α-magnesium sulphate, Cu_Mg center; r2SCAN with HSE06 band edges; transition level above valence band (+1/0): 0.97 eV; transition level below conduction band (+1/0): 6.82 eV; transition level above valence band (0/-1): 3.95 eV; transition level below conduction band (0/-1): 3.84 eV
Ge0.875Sn0.125/Si0.0625Ge0.84375Sn0.09375 heterostructure grown on Ge0.9375Sn0.0625(001); HSE06 + spin-orbit coupling; hole barrier from the first layer into the second: 0.105 eV; theoretical second layer's gap: 0.547 eV